DFT results

Calculations on PrTaO4 [P21/c] with r2SCAN yield a nearest neighbours (Ta–O) of 1.91 Å and a nearest neighbours (Pr–O) of 2.35 Å. Calculations on CaMg2Cd2 [I4/mmm] (on the lattice of CaMg2Zn2) with HSE12s yield a lowest optical phonon at the zone centre (negative if imaginary) of 76.91 cm⁻¹.